First-principles data

Compound, Symmetry, Case, Method, Result
RbKHgBr4, P21/m, -, r2SCAN+rVV10 shifted to the HSE06 gap, direct absorption edge (α = 1 μm⁻¹) 3.45 eV; calculated excess of the optical onset over the energy gap 0.03 eV; direct absorption edge (α = 10 μm⁻¹) 3.95 eV; optical absorption coefficient for vertical transitions at a wavelength of 589 nm 0.00 per μm; limiting efficiency of a 0.5-micrometre-thick solar cell based on the direct absorption spectrum 1.4 %
In2Si2O7, P21/c, "temperature: 300, mass of: In, mass: 27.0", "Boltzmann equation in r2SCAN, with In's mass set to 27", "coherence fraction κC/(κP + κC) at 300 K from r2SCAN BTE calculations with one element's mass modified 6.94 %; four-phonon contribution to the total scattering rate of heat-carrying phonons at 300 K with one element's mass modified (BTE, r2SCAN) 8.2 %; κ-weighted median phonon MFP at 300 K with mass substitution on one element (Boltzmann transport, r2SCAN meta-GGA) 50.5 nm; κL along a at 300 K (BTE, r2SCAN, one element's mass modified) 10.62 W/m-K; κl,b (300 K, BTE, r2SCAN, mass substitution on one element) 9.02 W/m-K; lattice thermal conductivity along the c axis at 300 K (BTE, r2SCAN, one element's mass modified) 9.43 W/m-K"
Mg14FeVO16, P4/mmm, -, r2SCAN+U, Bader volume averaged over Mg sites 4.5 Å^3; Bader volume averaged over Fe sites 9.0 Å^3; Bader volume averaged over V sites 9.3 Å^3; Bader volume averaged over O sites 13.8 Å^3
"InxGa1−xP (x = 0.625)/In0.4375Al0.4375Ga0.125P, strained to In0.625Ga0.375P (001)", -, -, HSE06 with spin–orbit coupling, ΔEc (In0.4375Al0.4375Ga0.125P relative to In0.625Ga0.375P) 0.151 eV; ΔEv (In0.625Ga0.375P relative to In0.4375Al0.4375Ga0.125P) 0.177 eV; calculated band gap Eg of In0.625Ga0.375P 1.714 eV; calculated band gap Eg of In0.4375Al0.4375Ga0.125P 2.042 eV
Ba2PbGeO6, P21, -, MACE-MPA-0 (machine-learned potential), VRH shear modulus G 23.13 GPa; Hill-averaged Young's modulus 60.03 GPa; Poisson's ratio (Hill) 0.298; polycrystalline P-wave velocity 3.796 km s⁻¹; polycrystalline shear wave velocity 2.037 km s⁻¹; Debye temperature derived from elastic moduli 252.1 K
Li5VO4, P-1, -, r2SCAN+U shifted to the HSE06 gap, long-wavelength refractive index 1.81; high-frequency relative permittivity 3.28; optical constant n at 589 nm 1.84; long-wavelength birefringence 0.108; birefringence Δn at 589 nm 0.123; Vd 34
Pb2CdSnTe4, R-3m, -, PET-OMat-S (machine-learned potential), atomic volume 33.1 Å³ per atom
Sc6GaP2S3, C2/m, -, r2SCAN meta-GGA, Bader volume averaged over Sc sites 10.9 Å^3; Bader volume averaged over Ga sites 28.0 Å^3; Bader volume averaged over P sites 26.9 Å^3; Bader volume averaged over S sites 25.6 Å^3
Ba2MgC6O6N6, R-3, for T = 600 K, r2SCAN meta-GGA, phonon thermal conductivity in the a direction inside one 100 nm grain 2.0 W/m-K; lattice thermal conductivity along the b axis within a single 100 nm grain 2.0 W/m-K; lattice thermal conductivity κL of an individual 100 nm crystallite along the c axis 1.2 W/m-K
CuScTe2, R3m, -, HSE06 with spin–orbit coupling, intrinsic σ/τ at 300 K 0.0011 ×10¹⁸ per Ω m s; intrinsic σ/τ at 600 K 0.16 ×10¹⁸ per Ω m s; intrinsic σ/τ at 900 K 1.0 ×10¹⁸ per Ω m s
ordered TaW0.5Mo0.5, P4/mmm, -, r2SCAN meta-GGA, bare intraband plasma frequency ħω_p 7.79 eV; lowest bare plasma energy over all polarisations 7.73 eV; position of the lowest plasmon resonance 14.99 eV; plasmonic FOM (−Re ε/Im ε) at 633 nm 0.21; αs (opaque sample) 34 %; visible transmittance T_vis at a film thickness of 10 nm 28 %
cubic Pb (110) on rhombohedral LiPb (01-12), -, -, r2SCAN+rVV10, ideal work of separation 0.896 J m-2; minimum atom–atom distance between film and substrate 3.06 Å; work function difference (Pb minus LiPb) 0.0463 eV